Computed values

According to PET-OMAD-S (machine-learned potential), Ir (R-3m) has a conventional cell volume (hexagonal axes, 9 atoms) of 126.3 Å³.

At the GGA-PBEsol level, Hf1 N2 W1 (P-6m2) shows a conventional cell volume (Z = 1) of 42.48 Å³.

According to r²SCAN, KFe4O8 (I4/m) has a conventional cell volume of 280.8 Å³ and a number of atoms in the cell of 26.

According to CHGNet 0.3.0 (machine-learned potential), Al3P2As (Imm2) has a conventional cell volume of 259.4 Å³ and a number of formula units Z of 2.

At the r²SCAN level, Ti2Nb2C3 (R-3m) shows a conventional cell volume (hexagonal axes, Z = 3) of 249.9 Å³.

At the r2SCAN+rVV10 level, wurtzite ZnTe (P63mc) shows a conventional cell volume (4 atoms) of 112.9 Å³.

According to SevenNet-l3i5 (machine-learned potential), Al2 Nb1 Ti1 (Amm2) has a conventional cell volume (24 atoms) of 397.5 Å³.

According to r²SCAN, HfNbC (Pmn21) has a conventional cell volume of 90.96 Å³, a number of formula units Z of 2 and a volume per atom of 15.16 Å³.